Computed values

DFT-PBEsol predicts that Au6 Cs1 Fr1 Se4 in C2/m, no. 12 (biaxially strained by +1.6% in the (010) plane) (remark: doubtful) has a conduction-band effective mass of 0.33 mₑ.
r2SCAN+rVV10 predicts that C26H36N2O2 in P-1, no. 2 has a conduction-band effective mass of 7.20 mₑ.
AK13 predicts that ordered KAl0.5Ga0.5S2 in C2, no. 5 (remark: doubtful) has a conduction-band effective mass of 2.38 mₑ.
PBEsol+U predicts that Cs1 F6 In1 Zn1 in P312, no. 149 has a conduction-band effective mass of 0.62 mₑ.
r2SCAN+D4 gives C28H24N2O4S4 in P-1, no. 2 (under 2 GPa pressure) a conduction-band effective mass of 1.66 mₑ.
r2SCAN+rVV10 gives ordered KSn0.5Ge0.5Cl3 in R3, no. 146 a conduction-band effective mass of 0.79 mₑ.
DFT-r2SCAN gives ordered Si0.5Ge0.5C in P3m1, no. 156 (under 4 GPa pressure) a conduction-band effective mass of 0.38 mₑ.
DFT-r2SCAN gives ordered AlP0.125As0.625Sb0.25 in R3m, no. 160 ((11-20) in-plane biaxial strain of +1%, no out-of-plane cell relaxation) (remark: doubtful) a conduction-band effective mass of 0.35 mₑ.
r2SCAN+rVV10 gives Cl3 H1 K4 in Cmmm, no. 65 a conduction-band effective mass of 0.94 mₑ.
DFT-r2SCAN gives Ba3 O2 P2 S6 in P-3m1, no. 164 a conduction-band effective mass of 0.54 mₑ.
DFT-r2SCAN predicts that brownmillerite Sr2In2O5 in Ima2, no. 46 has a conduction-band effective mass of 0.33 mₑ.
HSE06+D3 predicts that C4H3RuO4P in Cc, no. 9 (remark: doubtful) has a conduction-band effective mass of 4.26 mₑ.
r2SCAN+rVV10 predicts that F6 Hg3 O2 Pu1 in Cmmm, no. 65 has a conduction-band effective mass of 11.00 mₑ.
r2SCAN+rVV10 predicts that Cs3 La1 S6 Sm2 in C2/m, no. 12 has a conduction-band effective mass of 0.53 mₑ.
r2SCAN+rVV10 predicts that monoclinic CBr4 has a conduction-band effective mass of 2.62 mₑ.
r2SCAN+D3(BJ)-ATM predicts that Ba4 Po3 S1 in Pm-3m, no. 221 has a conduction-band effective mass of 0.37 mₑ.
r2SCAN+rVV10 predicts that C15H14N2O3 in C2/c, no. 15 has a conduction-band effective mass of 2.70 mₑ.
DFT-PBEsol gives MgCd2ZnTe4 in R3m (-2.25% biaxial strain in the (0001) plane) a conduction-band effective mass of 0.09 mₑ.
GLLB-SC predicts that In1 S1 in P6_3/mmc, no. 194 (under 4 GPa pressure) has a conduction-band effective mass of 0.18 mₑ. As measured, In1 S1 (orthorhombic, Pnnm) at ambient pressure has an electron mass of 0.4 m_e.
DFT-r2SCAN gives O4 Pb1 Sr2 in P2_1/c, no. 14 a conduction-band effective mass of 0.46 mₑ.
TASK gives post-perovskite MgGeO3 in Cmcm (-0.5% biaxial strain in the (001) plane) a conduction-band effective mass of 0.37 mₑ.
r2SCAN+rVV10 predicts that C9H8Br2O in P21/c has a conduction-band effective mass of 5.50 mₑ.
DFT-r2SCAN gives orthorhombic antiperovskite Sr3SiO (biaxially strained by +2.4% in the (001) plane) a conduction-band effective mass of 0.22 mₑ.
DFT-r2SCAN gives Ba3ZnRuIrO9 in P-3m1 a conduction-band effective mass of 6.40 mₑ.
DFT-r2SCAN gives NaNbO3 in P4mm (+3.6% shear strain between [001] and [110]) a conduction-band effective mass of 0.51 mₑ.
DFT-r2SCAN gives Ag1 F12 Tl4 Zn3 in Im-3m, no. 229 a conduction-band effective mass of 11.00 mₑ.
r2SCAN+rVV10 predicts that F5 V1 in P2_1, no. 4 has a conduction-band effective mass of 8.40 mₑ.
r2SCAN+rVV10 gives C4H14N2O6S2Zn in C2/c, no. 15 a conduction-band effective mass of 4.10 mₑ.
DFT-PBEsol predicts that ordered Hg0.25Mg0.75Se0.25Te0.75 in Amm2, no. 38 has a conduction-band effective mass of 0.11 mₑ.
r2SCAN+rVV10 predicts that Br6 Ca1 Sc1 Tl1 in P-31c, no. 163 has a conduction-band effective mass of 2.90 mₑ.
r2SCAN+rVV10 predicts that Rb2KInSb2 in Ibam has a conduction-band effective mass of 0.52 mₑ.
TASK predicts that K2CdSnS4 in I-42m (remark: doubtful) has a conduction-band effective mass of 0.81 mₑ.